1. Ba2CrH6 in Fm-3m: r²SCAN reflectivity at 450 nm 7 %, reflectivity at 550 nm 7 %, reflectivity at 633 nm 3 %, reflectivity at 650 nm 3 %
2. Ba2GeSe in Cmcm, orthorhombic: r²SCAN+rVV10 reflectivity at 450 nm 31 %, reflectivity at 550 nm 31 %, reflectivity at 633 nm 28 %, reflectivity at 650 nm 28 %
3. CaAg2In5 in Immm, orthorhombic: r²SCAN reflectivity at 450 nm 72 %, reflectivity at 550 nm 75 %, reflectivity at 633 nm 77 %, reflectivity at 650 nm 77 %
4. Ca3Ni2Si3 in Cmcm: r²SCAN reflectivity at 450 nm 44 %, reflectivity at 550 nm 47 %, reflectivity at 633 nm 45 %, reflectivity at 650 nm 47 %
5. Mg4IrZn2 in R-3m: r²SCAN reflectivity at 450 nm 60 %, reflectivity at 550 nm 64 %, reflectivity at 633 nm 65 %, reflectivity at 650 nm 64 %
6. V4Mn3Co in Pmmm, orthorhombic: r²SCAN reflectivity at 450 nm 53 %, reflectivity at 550 nm 52 %, reflectivity at 633 nm 52 %, reflectivity at 650 nm 52 %
7. CaPd2Al3 in P6/mmm, hexagonal: r²SCAN reflectivity at 450 nm 44 %, reflectivity at 550 nm 50 %, reflectivity at 633 nm 58 %, reflectivity at 650 nm 64 %
8. Sr2Ir in C2/m: r²SCAN reflectivity at 450 nm 42 %, reflectivity at 550 nm 40 %, reflectivity at 633 nm 41 %, reflectivity at 650 nm 42 %